First-principles data

We ran HSE06 on the monoclinic V2O3(OH)2(001) surface [No. 12] (terminated by H over O, from the bulk band edges) and found that its E_vac − E_VBM is 5.69 eV. We ran r2SCAN on the delafossite AuAlO2(01-12) surface [No. 166] and found that its E_vac − E_VBM is 4.72 eV. We ran HSE06 on a (100) slab of orthorhombic Rb2CrO4 (rubidium chromate) [No. 62] (terminated by Rb over 2 O, O, Cr and O, from the bulk band edges) and found that its E_vac − E_VBM is 7.21 eV. We ran r²SCAN+U on the triclinic SrCr2(P2O7)2(001) surface [No. 2] (terminated by half a plane of SrCr over O, from the bulk band edges) and found that its E_vac − E_VBM is 4.62 eV. We ran HSE06 on a (100)-oriented slab of CaMgSb2 (about 9 Å thick ({100} on the underlying tetragonal axes), with Zn for the outermost Mg) and found that its E_vac − E_VBM is 4.44 eV. When the (001) surface of MgMnSe2 [P-4m2] (ending in half a plane of Mg over Se, from the bulk band edges) is calculated with HSE06, the E_vac − E_VBM is 7.90 eV. When a (100) slab of minyulite (KAl2(PO4)2(OH)·4H2O) (terminated by H over O, from the bulk band edges) is calculated with HSE06, the E_vac − E_VBM is 7.57 eV. When a (11-1) slab of tilasite (CaMg(AsO4)F) (terminated by Ca over O, from the bulk band edges) is calculated with r2SCAN, the E_vac − E_VBM is 6.43 eV.